DFT results

1. trigonal BaZr(PO$_4$)$_2$ in No. 147: r2SCAN shifted to the HSE06 gap energy at which direct absorption first reaches 1 per micrometre 6.28 eV, calculated energy difference ΔE (absorption onset minus band gap) 0.03 eV, energy at which direct absorption first reaches 10 per micrometre 6.37 eV, linear absorption coefficient (direct transitions, 589 nm) 0.00 per μm, theoretical maximum power conversion efficiency of a 0.5 μm thick solar cell from direct absorption 0.0 %
2. In$_{0.0625}$Al$_{0.25}$Ga$_{0.6875}$As/In$_{0.25}$Ga$_{0.75}$As$_{0.3125}$P$_{0.6875}$ heterojunction, pseudomorphic on GaAs(001): HSE06 with spin–orbit coupling band offset CBM(In$_{0.25}$Ga$_{0.75}$As$_{0.3125}$P$_{0.6875}$) − CBM(In$_{0.0625}$Al$_{0.25}$Ga$_{0.6875}$As) 0.009 eV, band offset VBM(In$_{0.0625}$Al$_{0.25}$Ga$_{0.6875}$As) − VBM(In$_{0.25}$Ga$_{0.75}$As$_{0.3125}$P$_{0.6875}$) 0.151 eV, calculated band gap E$_g$ of In$_{0.0625}$Al$_{0.25}$Ga$_{0.6875}$As 1.548 eV, calculated band gap E$_g$ of In$_{0.25}$Ga$_{0.75}$As$_{0.3125}$P$_{0.6875}$ 1.708 eV
3. monoclinic germanium (Ge) in No. 11: DFT (r2SCAN) wavenumber of the lowest-lying optical phonon at the Brillouin zone centre (negative if imaginary) 55.52 cm-1, κ$_l$,avg (300 K) 22.02 W/(m K), κ$_l$,avg (300 K, no isotope scattering) 23.86 W/(m K) [experiment: Ge (diamond, Fd-3m): thermal conductivity 0.6 W/(cm K)]
4. rhombohedral CsAlC$_2$O$_6$ in No. 148: DFT-PBEsol elastic stiffness coefficient c$_{44}$ 16.67 GPa, Hill-averaged Poisson ratio 0.281, isotropic aggregate V$_P$ 5.447 km s⁻¹, transverse sound velocity v$_t$ of the polycrystalline aggregate 3.008 km s⁻¹, Debye temperature from elastic wave velocities 424.3 K
5. MgZrCuAg in F-43m, on the lattice of MgZrAuAg: TM DOS near E$_F$ (about ±0.2 eV) 0.514 states/eV per atom, ⟨v$_F$⟩ 4.474 10⁵ m/s
6. tetragonal Ti$_4$Al$_3$Ag in No. 139: DFT (r2SCAN) V/N 16.2 Å^3/atom
7. monoclinic Hf$_2$(PO$_4$)$_2$(SeO$_4$) in No. 9: DFT (r2SCAN) zz component of the Se electric-field-gradient tensor in its principal axis system 2.69 ×10²¹ V/m², Se-site field-gradient asymmetry parameter 0.78
8. W$_2$C(111) [Pbcn]/Ca$_2$ZnN$_2$(001) [I4/mmm]: r2SCAN+rVV10 with HSE06 band edges (remark: this method failed a lab check: a barrier's change between two metals on one substrate) n-type barrier height 0.664 eV, p-type barrier height 0.934 eV
9. VNb2TaSi4 in Pmmm, at 12 GPa: vdW-DF-cx DOS near E$_F$ (about ±0.2 eV) 0.550 states/eV per atom
10. triclinic CdCON$_2$H$_4$Cl$_2$ in No. 2, point defect Eu$_{Cd}$: hybrid DFT (HSE06) charge-state transition level (+/0) referenced to the VBM 2.00 eV, charge-state transition level (+/0) under the CBM 3.25 eV, charge-state transition level (0/2-) referenced to the VBM 4.83 eV, charge-state transition level (0/2-) under the CBM 0.43 eV
11. Pd8CuIn2 in C2/m: DFT (r2SCAN) Pd 4d partial density of states at the Fermi level per eV per Pd atom 0.36, Cu 3d partial density of states at the Fermi level per eV per Cu atom 0.14, In 5s partial density of states at the Fermi level per eV per In atom 0.059, In 5p partial density of states at the Fermi level per eV per In atom 0.30
12. Ti4AgSi4 in C2/m: DFT (r2SCAN) V/N 15.2 Å^3/atom
13. orthorhombic BiCu$_2$F$_8$ in No. 23: r2SCAN+U electron occupation of the 2p subshell per fluorine atom 5.6, occupied F 2p band center relative to the Fermi level -3.12 eV
14. monoclinic RbV$_5$S$_8$ in No. 8, temperature: 600 K: DFT (r2SCAN) κ$_{lat}$ (a axis) 1.5 W/(m K), lattice thermal conductivity along [010] 3.3 W/(m K), phonon thermal conductivity parallel to c 1.4 W/(m K)
15. tetragonal SrPd$_4$Te$_2$ in No. 136: DFT (r2SCAN) unscreened intraband plasma energy 3.11 eV, minimum unscreened ħω_p over polarizations 1.83 eV, lowest plasmon excitation energy 12.88 eV, solar absorptance of an opaque sample 50 %, visible light transmittance of a 10 nm film 31 %, hyperbolic window width 0.27 eV
16. cubic Ti$_2$VPd in No. 225: DFT (r2SCAN) elastic shear modulus 53 GPa, elastic modulus 141 GPa
17. GaAs$_{0.0625}$P$_{0.375}$Sb$_{0.5625}$/Zn$_x$Cd$_{1-x}$S (x = 0.125) heterojunction, pseudomorphic on InP(110): HSE06 with spin–orbit coupling band offset VBM(GaAs$_{0.0625}$P$_{0.375}$Sb$_{0.5625}$) − VBM(Zn$_{0.125}$Cd$_{0.875}$S) 1.752 eV, calculated band gap E$_g$ of GaAs$_{0.0625}$P$_{0.375}$Sb$_{0.5625}$ 0.892 eV, calculated band gap E$_g$ of Zn$_{0.125}$Cd$_{0.875}$S 2.081 eV
18. trigonal CsGeO$_6$Cl in No. 149, -0.8% uniaxial strain parallel to [11$\bar{2}$0]: r2SCAN+D3(BJ) (remark: doubtful) orientationally averaged effective hole mass (harmonic average) 5.429 m_0
19. tetragonal CoAuAl$_2$ in No. 123: DFT (r2SCAN) Co spin moment magnitude (with SOC) 1.15 Bohr magnetons
20. Rb3IrH6 in Fm-3m: DFT (r2SCAN) ∂E$_g$/∂p 126 meV/GPa, calculated dE_g/d ln V -3.34 eV, calculated hydrostatic deformation potential of the lowest direct gap (dE/d ln V) -3.39 eV, inverse volume compressibility 26.5 GPa
21. monoclinic C$_3$H$_9$SBr in No. 11: r2SCAN+rVV10 mean Bader effective charge Q$_B$ of C -0.19 e, mean Bader effective charge Q$_B$ of H 0.11 e, mean Bader effective charge Q$_B$ of S 0.37 e, mean Bader effective charge Q$_B$ of Br -0.77 e
22. tetragonal ordered InAs$_{0.5}$P$_{0.5}$ in No. 122: hybrid DFT (HSE06) calculated bandgap 0.84 eV
23. monoclinic Mg$_2$MnTaO$_6$ in No. 11: r2SCAN+U formation enthalpy -2.79 eV per atom
24. monoclinic Na$_2$MgHfTe$_4$ in No. 10: DFT (r2SCAN) V/N 28.9 Å^3/atom